trigonal titanium telluride (Ti7Te8) [No. 156] by r2SCAN+rVV10 -> energy of formation -0.84 eV per atom
Tl2CdTiS4 [I-42m] by DFT-r2SCAN -> energy of formation -0.92 eV per atom
wurtzite SiGe [P63mc] by DFT-r2SCAN -> energy of formation 0.03 eV per atom
tetragonal Ta-Fe-Rh compound TaFeRh6 [No. 123] by DFT-r2SCAN -> energy of formation -0.37 eV per atom